Computed values

Formula	Symmetry	Theory	Remark	Result
HfMo5	P4/mmm	r2SCAN meta-GGA	-	unit cell volume (Z = 1) 98.51 Å³
Fe₃Na₈S₈	C2, No. 5	r2SCAN meta-GGA	-	unit cell volume 813.6 Å³; number of formula units Z 2
CrHfTi₂	Immm, No. 71	MS0	-	unit cell volume 133.6 Å³; number of formula units Z 2
Co₂FePt	P4/mmm, No. 123	HSE06 hybrid DFT	-	unit cell volume (4 atoms) 53.39 Å³; volume per atom 13.35 Å³
Cs₄MoO₅	C2, No. 5	r2SCAN meta-GGA	-	unit cell volume (20 atoms) 470.2 Å³; volume per atom 23.51 Å³
MoPdV₂	P4/nmm, No. 129	r2SCAN meta-GGA	-	unit cell volume (8 atoms) 114.1 Å³
Ag₃Au₃CuIn₃	P3m1, No. 156	DFT (PBEsol)	-	unit cell volume 193.4 Å³; number of atoms in the cell 10; volume per atom 19.34 Å³
CCrHfN	I4̄m2, No. 119	DFT (PBEsol)	doubtful: it relaxed to a cell whose proportions differ from the given one's by over 8%	unit cell volume 165.4 Å³; number of formula units Z 4
V4MoC4	I4/m	r2SCAN meta-GGA	-	unit cell volume (18 atoms) 180.0 Å³; volume per atom 10.00 Å³
antifluorite K₂Te	-	LAK	-	unit cell volume (12 atoms) 547.0 Å³
HfSSe	P3m1, No. 156	PBE+D3(BJ)	-	unit cell volume 68.59 Å³; number of atoms in the cell 3
F₃FeK	Pm3̄m, No. 221	DFT (PBEsol)	not the ground state	unit cell volume (5 atoms) 68.21 Å³
Au₃Ca₂Sn₂	R3̄m, No. 166	r2SCAN meta-GGA	-	unit cell volume (hexagonal axes, 42 atoms) 960.5 Å³; volume per atom 22.87 Å³
AgIn₂LaZn	I4̄m2, No. 119	DFT (PBEsol)	-	unit cell volume (Z = 2) 232.0 Å³
InNZr₂	P6₃/mmc, No. 194	PET-OMat-S (machine-learned potential)	-	unit cell volume 141.5 Å³; number of formula units Z 2
ordered Sn₀.₅Si₀.₅O₂	C2/c, No. 15	rigid-ion Morse (force field)	-	unit cell volume (24 atoms) 441.6 Å³
coloradoite (HgTe)	-	DFT (PBE)	-	unit cell volume 294.3 Å³; number of atoms in the cell 8; volume per atom 36.79 Å³
K₂S₃SeTa₂	P3m1, No. 156	r2SCAN+rVV10+SOC	-	unit cell volume 162.1 Å³; number of formula units Z 1
Fe4CoPt2Ni	R3m	MACE-MPA-0 (machine-learned potential)	-	unit cell volume (hexagonal axes, 24 atoms) 315.3 Å³; volume per atom 13.14 Å³
CdGeO3 perovskite	Pnma	MACE-MPA-0 (machine-learned potential)	-	unit cell volume (Z = 4) 215.0 Å³
bridgmanite (MgSiO3)	Pnma	r2SCAN0+SOC	-	unit cell volume 159.0 Å³; number of atoms in the cell 20
CdP2O6	I-4	DFT-LDA	-	unit cell volume (Z = 4) 492.1 Å³
B₅Ru₂W	P6̄m2, No. 187	r2SCAN meta-GGA	-	unit cell volume (Z = 1) 75.60 Å³; volume per atom 9.450 Å³
As₇BiIn₈	F4̄3m, No. 216	DFT (PBEsol)	-	unit cell volume 1876 Å³; number of atoms in the cell 64
Mo₃Si₄V	Pmmm, No. 47	PET-OMat-S (machine-learned potential)	-	unit cell volume 112.8 Å³; number of formula units Z 1
CS₂	P4₂/mnm, No. 136	PET-MAD-S 1.6+D3(BJ) (machine-learned potential)	doubtful: it relaxed to a cell whose proportions differ from the given one's by over 8%	unit cell volume (Z = 2) 159.5 Å³
TiAlO3	R3c	DFT (PBEsol)	-	unit cell volume (hexagonal axes) 284.7 Å³; number of formula units Z 6; volume per atom 9.490 Å³
Sb₂Te₃	P2₁/m, No. 11	MACE-MPA-0 (machine-learned potential)	-	unit cell volume (Z = 2) 357.2 Å³
Fe₄In₂NaO₁₂Sb	Pmma, No. 51	r2SCANh	-	unit cell volume (40 atoms) 462.8 Å³; volume per atom 11.57 Å³
Heusler GaMnRu₂	-	PET-OMATPES (a learned potential that was trained on r2SCAN), at its own relaxed structure and not DFT's	-	unit cell volume 212.2 Å³; number of formula units Z 4
La₂MgO₆Si	I4/m, No. 87	DFT (PBEsol)	-	unit cell volume 218.5 Å³; number of atoms in the cell 20
Au₂CuSr₃	Pnma, No. 62	r2SCAN+rVV10	-	unit cell volume (24 atoms) 687.8 Å³